Computed values

| Formula | Symmetry | Method | Remark | Result |
|---|---|---|---|---|
| cubic Hf2 Mn1 | Fd-3m | r2SCAN meta-GGA | - | cell volume per atom 19 Å³/atom |
| tetragonal Ag4 Bi1 Pd3 | I4/mmm | r2SCAN meta-GGA | - | ε″ (interband, 0.5 eV) 111; ε″ (interband, 0.75 eV) 51; ε″ (interband, 1 eV) 31; ε″ (interband, 1.25 eV) 26; ε″ (interband, 1.5 eV) 22; ε″ (interband, 2 eV) 16 |
| a-Te0.47Se0.27Sb0.18As0.08 | - | r2SCAN+rVV10 | a learned potential made the glass; this method failed its lab check; its conductivities tend to be low | thermal conductivity at 100 K from Allen-Feldman theory 0.135 W/(m·K); thermal conductivity at 150 K from Allen-Feldman theory 0.140 W/(m·K); thermal conductivity at 200 K from Allen-Feldman theory 0.142 W/(m·K); thermal conductivity at 250 K from Allen-Feldman theory 0.143 W/(m·K); thermal conductivity at 400 K from Allen-Feldman theory 0.144 W/(m·K); thermal conductivity at 500 K from Allen-Feldman theory 0.145 W/(m·K) |
| trigonal O8 Pd1 Re2 | P-3 | r2SCAN+rVV10 | - | effective DOS Nv (T = 300 K) 2.1e+20 cm⁻³; energy separation to the next valence band of the same spin 0.11 eV; magnitude of the VBM offset between spin channels 0.74 eV |